Simulation summary

[OFR2] Sn2Ir2Mg (space group P4/nmm, tetragonal): unit cell volume = 201.1 Å³, number of formula units Z = 2
[BEEF-vdW] In2Al2GaSb4As (space group Imm2): unit cell volume = 635.3 Å³, number of formula units Z = 2
[DFT (PBEsol)] Ga2Ir4Sr4SiGe (space group I4mm, tetragonal): unit cell volume = 539.2 Å³, number of formula units Z = 2, volume per atom = 22.47 Å³
[PET-MAD-S 1.6 (machine-learned potential)] SnZnCa (space group F-43m, cubic): unit cell volume (12 atoms) = 295.7 Å³
[DFT (r2SCAN)] Mn3P (space group I-4): unit cell volume = 419.5 Å³, number of atoms in the cell = 32
[DFT (PBEsol)] WBiN3 (space group R3c, rhombohedral): unit cell volume (hexagonal axes) = 385.3 Å³, number of formula units Z = 6, volume per atom = 12.84 Å³
[MACE-MPA-0 (a learned potential that was trained on PBE), at its own relaxed structure and not DFT's] C15 Ir2Y (space group Fd-3m, cubic): unit cell volume (24 atoms) = 436.3 Å³
[SevenNet-0 (machine-learned potential)] Ni6Rh3Co5Pt2 (space group C2, monoclinic): unit cell volume = 392.8 Å³, number of formula units Z = 2, volume per atom = 12.28 Å³
[DFT (LDA)] Ga2ZnPdY (space group I-4m2, tetragonal): unit cell volume = 171.7 Å³, number of formula units Z = 2
[PET-OMat-S (machine-learned potential)] Zn2Pt6N (space group Fm-3m, cubic): unit cell volume = 529.2 Å³, number of formula units Z = 4
[PET-OMat-S (machine-learned potential)] ZnY2DyMg3Si2 (space group Amm2, orthorhombic): unit cell volume = 389.6 Å³, number of formula units Z = 2
[PET-MAD-S 1.6 (machine-learned potential)] Ga3AlAg8 (space group Cm, monoclinic): unit cell volume = 405.4 Å³, number of atoms in the cell = 24